At the MACE-MPA-0 (machine-learned potential) level, hexagonal C1 In1 Ti1 V1 (#186) shows a unit-cell volume (8 atoms) of 114.7 Å³.

According to r²SCAN, NiAs-type MoN (#194) has a unit-cell volume (Z = 2) of 40.36 Å³ and a volume per atom of 10.09 Å³.

According to PBE, rhombohedral Fe2 La1 O6 Sb1 (#146) has a unit-cell volume (hexagonal axes, Z = 3) of 361.0 Å³.

At the PBE0 level, tetragonal F6 K1 Sb1 (#87) shows a unit-cell volume of 371.2 Å³ and a number of atoms in the cell of 16.

At the LDA level, rhombohedral Ga2 N1 P1 (#160) shows a unit-cell volume (hexagonal axes, 12 atoms) of 183.5 Å³.

According to r2SCAN+rVV10, hexagonal Mo1 Se6 V2 (#194) has a unit-cell volume (Z = 2) of 371.0 Å³.

According to r²SCAN, orthorhombic Ba2 N2 Ni3 (#41) has a unit-cell volume (Z = 4) of 539.3 Å³.

At the PBEsol level, rhombohedral Hf3 N2 (#160) shows a unit-cell volume (hexagonal axes) of 204.6 Å³ and a number of formula units Z of 3.